Computed values

| formula | space group | case | theory | result | experiment |
|---|---|---|---|---|---|
| Au2Ti4N3 | P-3m1 | - | r²SCAN, quasi-harmonic to first order, at constant pressure, with the electrons' part, if any | heat capacity at constant pressure at 300 K by r2SCAN 188.1 J/(mol K) | - |
| WZrSi | No. 62 | - | DFT-r2SCAN | energy above hull 0.0 meV/atom; cohesive energy 6.79 eV/atom; states at Fermi level 0.36 per eV per atom; unenhanced Sommerfeld coefficient 2.58 mJ/(mol K²); density 9.97 g/cm³; formation energy with spin-orbit coupling -0.673 eV/atom | - |
| NiAuIrTa | No. 119 | - | PBEsol+DMFT | electronic heat capacity coefficient γ 4.912 mJ/(mol K²) | - |
| Ni3CoSe2S2 | Cmm2 | - | DFT-r2SCAN | energy above hull 67 meV/atom; cohesive energy 4.06 eV/atom; states at Fermi level 0.60 per eV per atom; unenhanced Sommerfeld coefficient 11.28 mJ/(mol K²); density 5.42 g/cm³ | - |
| Co2AsTe2 | - | sheet | PBEsol+DMFT | electronic heat capacity coefficient γ 9.435 mJ/(mol K²) | - |
| Rh₂Y₃Ge₃ | No. 63 | - | DFT-r2SCAN | energy above hull 4 meV/atom; cohesive energy 5.39 eV/atom; states at Fermi level 0.41 per eV per atom; unenhanced Sommerfeld coefficient 7.76 mJ/(mol K²); density 7.16 g/cm³ | - |
| CaMnRuP2 | F222 | - | PBEsol+DMFT | electronic heat capacity coefficient γ 17.750 mJ/(mol K²) | - |
| CdPt₅Co₄ | No. 123 | - | PBEsol+DMFT | electronic heat capacity coefficient γ 187.0 mJ/(mol K²) | - |
| AlCuTeSe | No. 9 | - | DFT-r2SCAN | volume at 300 K 24.64 Å³/atom; density at 300 K 5.01 g/cm³; static bulk modulus 63 GPa; bulk modulus at 0 K 62 GPa; bulk modulus at 300 K 60 GPa; heat capacity at constant pressure at 300 K 94.0 J/(mol K) | - |
| Al₂MgTeO₆ | No. 15 | - | DFT-r2SCAN | vibrational entropy (50 K) 7 J/(mol K); vibrational entropy (100 K) 31 J/(mol K); vibrational entropy (200 K) 97 J/(mol K); vibrational entropy (298 K) 158 J/(mol K); vibrational entropy (600 K) 301 J/(mol K); vibrational entropy (1000 K) 420 J/(mol K) | - |
| Sc3RhGa2 | P4/mmm | - | PBEsol+DMFT | electronic heat capacity coefficient γ 6.630 mJ/(mol K²) | - |
| Mg₂ScLa | No. 225 | - | DFT-r2SCAN | energy above hull 47 meV/atom; cohesive energy 2.91 eV/atom; states at Fermi level 1.13 per eV per atom; unenhanced Sommerfeld coefficient 10.68 mJ/(mol K²); density 3.54 g/cm³ | - |
| HfP | No. 160 | - | DFT-r2SCAN | energy above hull 54 meV/atom; cohesive energy 6.26 eV/atom; states at Fermi level 0.16 per eV per atom; unenhanced Sommerfeld coefficient 0.76 mJ/(mol K²); density 9.67 g/cm³; formation energy with spin-orbit coupling -1.381 eV/atom | HfP (hexagonal, P63/mmc): density 9.78 g/cm³ (theoretical density) |
| PdZn | - | - | DFT-r2SCAN | volume change on forming from the elements -5.14 %; heat of formation -116.2 kJ/mol; energy above competing phases -46 kJ/mol | - |
| HfTa3N6 | P21/m | - | DFT-r2SCAN | energy above hull 44 meV/atom; cohesive energy 7.27 eV/atom; states at Fermi level 0.20 per eV per atom; unenhanced Sommerfeld coefficient 4.8 mJ/(mol K²); density 12.29 g/cm³; formation energy with spin-orbit coupling -1.372 eV/atom | - |
| Ag₂CaGe | No. 129 | - | DFT-r2SCAN | energy above hull 67 meV/atom; cohesive energy 3.26 eV/atom; states at Fermi level 0.06 per eV per atom; unenhanced Sommerfeld coefficient 0.60 mJ/(mol K²); density 6.03 g/cm³ | - |